Computed values

Task: estimate the r2SCAN + spin-orbit coupling result for hole-type charge carriers in SrCuP (#194) (remark: The undoped crystal's own electrons and holes change the coefficient by 10 μV/K or more up to 10²⁰ per cm³ at 300 K, up to 10²⁰ at 600 K and up to 10²⁰ at 900 K, and the second set's often at heavier doping and lower temperature too. Those values hang on the overlap, and on giving electrons and holes the same relaxation time. r2SCAN can close a real gap. HSE06 gives these bands a gap of 0.35 eV).
Answer: Seebeck coefficient at 600 K (doping 1e+18 per cm³) 14 μV/K, Seebeck coefficient at 600 K (doping 1e+19 per cm³) 18 μV/K, Seebeck coefficient at 600 K (doping 1e+20 per cm³) 54 μV/K and Seebeck coefficient at 600 K (doping 1e+21 per cm³) 45 μV/K

Task: estimate the r2SCAN + spin-orbit coupling result for hole-type charge carriers in CsCl-type IrGa (remark: The undoped crystal's own electrons and holes change the coefficient by 10 μV/K or more up to 10²¹ per cm³ at 300 K, up to 10²¹ at 600 K and up to 10²¹ at 900 K, and the second set's often at heavier doping and lower temperature too. Those values, of which some even have their sign reversed, hang on the overlap, and on giving electrons and holes the same relaxation time).
Answer: Seebeck coefficient at 600 K (doping 1e+18 per cm³) -3 μV/K, Seebeck coefficient at 600 K (doping 1e+19 per cm³) -3 μV/K, Seebeck coefficient at 600 K (doping 1e+20 per cm³) -3 μV/K and Seebeck coefficient at 600 K (doping 1e+21 per cm³) -2 μV/K

Q: What does r2SCAN + spin-orbit coupling give for free carriers (electrons) in SeS₂ (#1)?
A: The Seebeck coefficient at 600 K (doping 1e+18 per cm³) is -612 μV/K, the Seebeck coefficient at 600 K (doping 1e+19 per cm³) is -415 μV/K, the Seebeck coefficient at 600 K (doping 1e+20 per cm³) is -232 μV/K and the Seebeck coefficient at 600 K (doping 1e+21 per cm³) is -108 μV/K.

Task: estimate the HSE06 + spin-orbit coupling result for free carriers (electrons) in CaHgO₂ (#166).
Answer: Seebeck coefficient at 600 K (doping 1e+18 per cm³) -686 μV/K, Seebeck coefficient at 600 K (doping 1e+19 per cm³) -488 μV/K, Seebeck coefficient at 600 K (doping 1e+20 per cm³) -292 μV/K and Seebeck coefficient at 600 K (doping 1e+21 per cm³) -117 μV/K

Task: estimate the HSE06 + spin-orbit coupling result for free carriers (electrons) in vaterite-type YBO₃ (#15).
Answer: Seebeck coefficient at 600 K (doping 1e+18 per cm³) -734 μV/K, Seebeck coefficient at 600 K (doping 1e+19 per cm³) -536 μV/K, Seebeck coefficient at 600 K (doping 1e+20 per cm³) -339 μV/K and Seebeck coefficient at 600 K (doping 1e+21 per cm³) -153 μV/K

Task: estimate the r2SCAN + spin-orbit coupling result for electrons in ilmenite NaBiO3 (R-3).
Answer: Seebeck coefficient at 600 K (doping 1e+18 per cm³) -468 μV/K, Seebeck coefficient at 600 K (doping 1e+19 per cm³) -274 μV/K and Seebeck coefficient at 600 K (doping 1e+20 per cm³) -109 μV/K

Q: What does r2SCAN + spin-orbit coupling give for holes in Hf2Se3S (P-3m1) (remark: The undoped crystal's own electrons and holes change the coefficient by 10 μV/K or more up to 10¹⁹ per cm³ at 900 K, and the second set's often at heavier doping and lower temperature too. Those values hang on the gap, and on giving electrons and holes the same relaxation time. r2SCAN usually makes a gap too narrow. HSE06 gives these bands a gap of 1.05 eV)?
A: The Seebeck coefficient at 600 K (doping 1e+18 per cm³) is 584 μV/K, the Seebeck coefficient at 600 K (doping 1e+19 per cm³) is 397 μV/K, the Seebeck coefficient at 600 K (doping 1e+20 per cm³) is 212 μV/K and the Seebeck coefficient at 600 K (doping 1e+21 per cm³) is 69 μV/K.

Q: What does r2SCAN + spin-orbit coupling give for free carriers (electrons) in vacancy-ordered double perovskite Rb₂PtI₆ (remark: The undoped crystal's own electrons and holes change the coefficient by 10 μV/K or more up to 10¹⁹ per cm³ at 600 K and up to 10¹⁹ at 900 K, and the second set's often at heavier doping and lower temperature too. Those values hang on the gap, and on giving electrons and holes the same relaxation time. r2SCAN usually makes a gap too narrow. HSE06 gives these bands a gap of 0.91 eV)?
A: The Seebeck coefficient at 600 K (doping 1e+18 per cm³) is -279 μV/K, the Seebeck coefficient at 600 K (doping 1e+19 per cm³) is -334 μV/K, the Seebeck coefficient at 600 K (doping 1e+20 per cm³) is -167 μV/K and the Seebeck coefficient at 600 K (doping 1e+21 per cm³) is -44 μV/K.

Q: What does r2SCAN + spin-orbit coupling give for electrons in CaMg2SbAs (P3m1)?
A: The Seebeck coefficient at 600 K (doping 1e+18 per cm³) is -633 μV/K, the Seebeck coefficient at 600 K (doping 1e+19 per cm³) is -436 μV/K, the Seebeck coefficient at 600 K (doping 1e+20 per cm³) is -242 μV/K and the Seebeck coefficient at 600 K (doping 1e+21 per cm³) is -78 μV/K.

Q: What does r2SCAN + spin-orbit coupling give for free carriers (electrons) in SO₃ (#14)?
A: The Seebeck coefficient at 600 K (doping 1e+18 per cm³) is -557 μV/K, the Seebeck coefficient at 600 K (doping 1e+19 per cm³) is -360 μV/K, the Seebeck coefficient at 600 K (doping 1e+20 per cm³) is -175 μV/K and the Seebeck coefficient at 600 K (doping 1e+21 per cm³) is -45 μV/K.

Task: estimate the HSE06 + spin-orbit coupling result for free carriers (electrons) in LaY₂In₃Te₆ (#12).
Answer: Seebeck coefficient at 600 K (doping 1e+18 per cm³) 28 μV/K, Seebeck coefficient at 600 K (doping 1e+19 per cm³) -354 μV/K, Seebeck coefficient at 600 K (doping 1e+20 per cm³) -260 μV/K and Seebeck coefficient at 600 K (doping 1e+21 per cm³) -91 μV/K

Task: estimate the HSE06 + spin-orbit coupling result for hole-type charge carriers in 413 MAX phase AlTi₄N₃.
Answer: Seebeck coefficient at 600 K (doping 1e+18 per cm³) -15 μV/K, Seebeck coefficient at 600 K (doping 1e+19 per cm³) -15 μV/K, Seebeck coefficient at 600 K (doping 1e+20 per cm³) -13 μV/K and Seebeck coefficient at 600 K (doping 1e+21 per cm³) 1 μV/K

Task: estimate the HSE06 + spin-orbit coupling result for hole-type charge carriers in CsAsF₆ (#148) (remark: The holes are so heavy that they may hop rather than move in bands, which the calculation assumes).
Answer: Seebeck coefficient at 600 K (doping 1e+18 per cm³) 930 μV/K, Seebeck coefficient at 600 K (doping 1e+19 per cm³) 732 μV/K, Seebeck coefficient at 600 K (doping 1e+20 per cm³) 534 μV/K and Seebeck coefficient at 600 K (doping 1e+21 per cm³) 335 μV/K

Q: What does r2SCAN + spin-orbit coupling give for free carriers (electrons) in Ca₇NbSi₂N₉ (#11)?
A: The Seebeck coefficient at 600 K (doping 1e+18 per cm³) is -574 μV/K, the Seebeck coefficient at 600 K (doping 1e+19 per cm³) is -376 μV/K, the Seebeck coefficient at 600 K (doping 1e+20 per cm³) is -188 μV/K and the Seebeck coefficient at 600 K (doping 1e+21 per cm³) is -41 μV/K.

Task: estimate the r2SCAN + spin-orbit coupling result for hole-type charge carriers in SrAl₂O₄ (#40).
Answer: Seebeck coefficient at 600 K (doping 1e+18 per cm³) 789 μV/K, Seebeck coefficient at 600 K (doping 1e+19 per cm³) 590 μV/K, Seebeck coefficient at 600 K (doping 1e+20 per cm³) 393 μV/K and Seebeck coefficient at 600 K (doping 1e+21 per cm³) 198 μV/K

Task: estimate the HSE06 + spin-orbit coupling result for free carriers (electrons) in claudetite (As₂O₃) (#14).
Answer: Seebeck coefficient at 600 K (doping 1e+18 per cm³) -639 μV/K, Seebeck coefficient at 600 K (doping 1e+19 per cm³) -441 μV/K, Seebeck coefficient at 600 K (doping 1e+20 per cm³) -249 μV/K and Seebeck coefficient at 600 K (doping 1e+21 per cm³) -95 μV/K